DFT results

* Pd5CoAs [P4/mmm]: DFT-r2SCAN As NQCC (absolute value) 5.45 MHz, highest nuclear quadrupole resonance frequency of arsenic 2.72 MHz
* TaKSe3 [P63mc]: r²SCAN+rVV10 Ta NQCC (absolute value) 719 MHz, highest nuclear quadrupole resonance frequency of tantalum 154 MHz, electric field gradient V_zz at Se 13.0 ×10²¹ V/m², asymmetry parameter η of the Se EFG tensor 0.57